Computed values

r2SCAN gives Ba3O7Os [P4/mbm, no. 127] a total magnetic moment of 0.00 μB/formula unit. r²SCAN+rVV10 predicts that AuPbGe [P63mc] has a net magnetic moment of 0.00 μB per formula unit. PBEsol gives GaMn2W [Fm-3m, no. 225] a total spin moment of 0.90 μB/formula unit. LDA gives Fe12CoNi3 [Pm-3m] (remark: another spin order may be lower) a net moment per formula unit of 32.25 μB.